Calculated properties

| Crystal | Space group | Case | Method | Remark | Result |
|---|---|---|---|---|---|
| Cd3Hg2SeS4 | I-4m2, tetragonal | electron transport | r²SCAN+SOC | The undoped crystal's own electrons and holes change the coefficient by 10 μV/K or more up to 10¹⁸ per cm³ at 900 K, and the second set's often at heavier doping and lower temperature too. Those values hang on the gap, and on giving electrons and holes the same relaxation time. r2SCAN usually makes a gap too narrow | 900 K Seebeck coefficient when doped to 1e+18 carriers per cubic centimeter -233 uV/K; 900 K Seebeck coefficient when doped to 1e+19 carriers per cubic centimeter -166 uV/K; 900 K Seebeck coefficient when doped to 1e+20 carriers per cubic centimeter -59 uV/K |
| Y2AgCuO4 | P-6m2 | electrons | HSE06+SOC | - | 900 K Seebeck coefficient when doped to 1e+18 carriers per cubic centimeter -676 uV/K; 900 K Seebeck coefficient when doped to 1e+19 carriers per cubic centimeter -478 uV/K; 900 K Seebeck coefficient when doped to 1e+20 carriers per cubic centimeter -288 uV/K; 900 K Seebeck coefficient when doped to 1e+21 carriers per cubic centimeter -144 uV/K |
| Ni3Ta2S8 | Pbam, orthorhombic | electron transport | r²SCAN+SOC | The undoped crystal's own electrons and holes change the coefficient by 10 μV/K or more up to 10¹⁸ per cm³ at 600 K and up to 10¹⁹ at 900 K, and the second set's often at heavier doping and lower temperature too. Those values hang on the gap, and on giving electrons and holes the same relaxation time. r2SCAN usually makes a gap too narrow | 900 K Seebeck coefficient when doped to 1e+18 carriers per cubic centimeter -347 uV/K; 900 K Seebeck coefficient when doped to 1e+19 carriers per cubic centimeter -413 uV/K; 900 K Seebeck coefficient when doped to 1e+20 carriers per cubic centimeter -323 uV/K; 900 K Seebeck coefficient when doped to 1e+21 carriers per cubic centimeter -133 uV/K |
| Cu3PO4 | P-43m, cubic | electron transport | r²SCAN+SOC | The undoped crystal's own electrons and holes change the coefficient by 10 μV/K or more up to 10²⁰ per cm³ at 300 K, up to 10²⁰ at 600 K and up to 10²⁰ at 900 K, and the second set's often at heavier doping and lower temperature too. Those values, of which some even have their sign reversed, hang on the overlap, and on giving electrons and holes the same relaxation time. r2SCAN can close a real gap. HSE06 gives these bands a gap of 1.15 eV | 900 K Seebeck coefficient when doped to 1e+18 carriers per cubic centimeter -20 uV/K; 900 K Seebeck coefficient when doped to 1e+19 carriers per cubic centimeter -21 uV/K; 900 K Seebeck coefficient when doped to 1e+20 carriers per cubic centimeter -24 uV/K; 900 K Seebeck coefficient when doped to 1e+21 carriers per cubic centimeter -42 uV/K |
| Sn3S4 | R-3m, rhombohedral | electron transport | r²SCAN+SOC | The undoped crystal's own electrons and holes change the coefficient by 10 μV/K or more up to 10²¹ per cm³ at 300 K, up to 10²¹ at 600 K and up to 10²¹ at 900 K, and the second set's often at heavier doping and lower temperature too. Those values, of which some even have their sign reversed, hang on the overlap, and on giving electrons and holes the same relaxation time. r2SCAN can close a real gap. HSE06 gives these bands no gap | 900 K Seebeck coefficient when doped to 1e+18 carriers per cubic centimeter 12 uV/K; 900 K Seebeck coefficient when doped to 1e+19 carriers per cubic centimeter 12 uV/K; 900 K Seebeck coefficient when doped to 1e+20 carriers per cubic centimeter 11 uV/K; 900 K Seebeck coefficient when doped to 1e+21 carriers per cubic centimeter 1 uV/K |
| RuAsP | Pmn21 | electrons | r²SCAN+SOC | The undoped crystal's own electrons and holes change the coefficient by 10 μV/K or more up to 10¹⁹ per cm³ at 600 K and up to 10²⁰ at 900 K, and the second set's often at heavier doping and lower temperature too. Those values hang on the gap, and on giving electrons and holes the same relaxation time. r2SCAN usually makes a gap too narrow. HSE06 gives these bands a gap of 0.95 eV | 900 K Seebeck coefficient when doped to 1e+18 carriers per cubic centimeter -28 uV/K; 900 K Seebeck coefficient when doped to 1e+19 carriers per cubic centimeter -162 uV/K; 900 K Seebeck coefficient when doped to 1e+20 carriers per cubic centimeter -278 uV/K; 900 K Seebeck coefficient when doped to 1e+21 carriers per cubic centimeter -131 uV/K |
| TiMgN2 | R-3m, rhombohedral | electron transport | r²SCAN+SOC | The undoped crystal's own electrons and holes change the coefficient by 10 μV/K or more up to 10¹⁸ per cm³ at 600 K and up to 10¹⁹ at 900 K, and the second set's often at heavier doping and lower temperature too. Those values hang on the gap, and on giving electrons and holes the same relaxation time. r2SCAN usually makes a gap too narrow. HSE06 gives these bands a gap of 1.27 eV | 900 K Seebeck coefficient when doped to 1e+18 carriers per cubic centimeter -118 uV/K; 900 K Seebeck coefficient when doped to 1e+19 carriers per cubic centimeter -394 uV/K; 900 K Seebeck coefficient when doped to 1e+20 carriers per cubic centimeter -282 uV/K; 900 K Seebeck coefficient when doped to 1e+21 carriers per cubic centimeter -116 uV/K |
| BaCu2SiS4 | I222 | holes | HSE06+SOC | - | 900 K Seebeck coefficient when doped to 1e+18 carriers per cubic centimeter 572 uV/K; 900 K Seebeck coefficient when doped to 1e+19 carriers per cubic centimeter 375 uV/K; 900 K Seebeck coefficient when doped to 1e+20 carriers per cubic centimeter 189 uV/K; 900 K Seebeck coefficient when doped to 1e+21 carriers per cubic centimeter 59 uV/K |